r2SCAN meta-GGA predicts that InBO3 (space group R3) has a conventional cell volume (hexagonal axes, Z = 45) of 2380 Å³.

r2SCAN meta-GGA gives Ca3HfSi2O9 (space group P21/c) a volume of the conventional unit cell (Z = 4) of 777.6 Å³.

r2SCANh gives Cu2MnF6 (space group C2/m, No. 12) a unit cell volume of 226.4 Å³ and a number of formula units Z of 2.

MACE-MPA-0 (machine-learned potential) predicts that HfTiO2S2 (space group Cmmm, No. 65) has a cell volume V of 188.9 Å³ and a number of formula units Z of 2.

r2SCAN meta-GGA gives BaThN2 (space group P63/mmc, No. 194) a cell volume V of 157.1 Å³, a number of atoms in the cell of 8 and a volume per atom of 19.64 Å³.

r2SCAN+U predicts that Ti2Nb6O11 (space group C2/m) has a unit cell volume (Z = 2) of 451.1 Å³ and a volume per atom of 11.87 Å³.

r2SCAN meta-GGA predicts that BaSrPbV2O8 (space group R3m, No. 160) has a unit cell volume (hexagonal axes, Z = 3) of 587.4 Å³.

DFT (PBE) predicts that CoWP (space group Pnma, No. 62) has a volume of the unit cell (Z = 4) of 146.5 Å³.

HSE06+D3 predicts that zinc-blende magnesium sulphide has a conventional cell volume of 175.0 Å³ and a number of atoms in the cell of 8.

r2SCAN+D3(BJ)-ATM predicts that CI3F3Ge (space group C2/m, No. 12) has a volume of the unit cell of 972.2 Å³ and a number of atoms in the cell of 32.

MACE-MPA-0 (machine-learned potential) predicts that NbWO4 (space group P21/c, No. 14) has a unit cell volume (12 atoms) of 137.2 Å³.

DFT (PBEsol) gives elpasolite Cs2NaYBr6 (space group Fm-3m, No. 225) a conventional cell volume of 1415 Å³, a number of formula units Z of 4 and a volume per atom of 35.37 Å³.

PET-MAD-S 1.6 (machine-learned potential) predicts that B20 cobalt monosilicide (space group P213, No. 198) has a volume of the unit cell of 83.91 Å³, a number of formula units Z of 4 and a volume per atom of 10.49 Å³.

r2SCAN meta-GGA gives SrPdSi2 (space group Cmcm, No. 63) a unit cell volume (16 atoms) of 321.8 Å³ and a volume per atom of 20.11 Å³.

RPBE gives Ga3BAs4 (space group P-43m, No. 215) a unit cell volume of 172.4 Å³, a number of atoms in the cell of 8 and a volume per atom of 21.56 Å³.

WC gives Ga (gallium) (space group Pa-3, No. 205) a unit cell volume (8 atoms) of 147.2 Å³ and a volume per atom of 18.39 Å³.

HSE06 hybrid DFT predicts that BaRu2Sn (space group R-3m) has a unit cell volume (hexagonal axes, Z = 3) of 319.5 Å³.

r2SCAN meta-GGA predicts that PtZr8Ge7O32 (space group C2, No. 5) has a volume of the conventional unit cell (Z = 2) of 1015 Å³.

r2SCAN meta-GGA predicts that VMo7 (space group P4/mmm, No. 123) has a cell volume V (Z = 1) of 122.7 Å³.

MACE-MPA-0 (machine-learned potential) predicts that Ba3O2 (space group I41md, No. 109) has a cell volume (20 atoms) of 777.3 Å³.

DFT (PBE) gives Zn3CdF8 (space group Pm-3m) a unit-cell volume (12 atoms) of 139.9 Å³ and a volume per atom of 11.66 Å³.

HSE06 hybrid DFT predicts that CrGeTe2 (space group P4/mmm) has a unit cell volume (Z = 1) of 99.00 Å³.

PBE+D3(BJ) gives WSTe (space group R3m) a volume of the unit cell (hexagonal axes) of 182.2 Å³ and a number of formula units Z of 3.

PET-OMat-S (machine-learned potential) gives Hg3ZnSTe3 (space group R3m, No. 160) a volume of the unit cell (hexagonal axes) of 775.8 Å³ and a number of atoms in the cell of 24.

r2SCAN meta-GGA predicts that SrN (strontium mononitride) (space group Immm, No. 71) has a volume of the unit cell of 144.4 Å³, a number of atoms in the cell of 8 and a volume per atom of 18.05 Å³.

MACE-MPA-0 (machine-learned potential) predicts that Mg6HgS7 (space group R-3m, No. 166) has a unit cell volume (hexagonal axes, Z = 3) of 776.6 Å³.

r2SCAN meta-GGA predicts that Eu2IrGa (space group Amm2, No. 38) has a unit cell volume (Z = 2) of 203.2 Å³.

r2SCAN+rVV10 gives RbCuHfTe3 (space group Cmcm, No. 63) a unit cell volume of 718.1 Å³ and a number of atoms in the cell of 24.

r2SCAN meta-GGA gives Ca4MgSe5 (space group I4/m, No. 87) a unit cell volume of 500.0 Å³ and a number of formula units Z of 2.

r2SCAN+D3(BJ)-ATM predicts that Sc2O (space group I41/amd, No. 141) has a unit cell volume of 184.1 Å³ and a number of formula units Z of 4.

HISS predicts that Sn3Te2Se (space group R32, No. 155) has a volume of the conventional unit cell (hexagonal axes) of 544.4 Å³ and a number of atoms in the cell of 18.

rVV10 gives C10H12N2S4 (space group P-1, No. 2) a unit cell volume of 307.6 Å³ and a number of formula units Z of 1.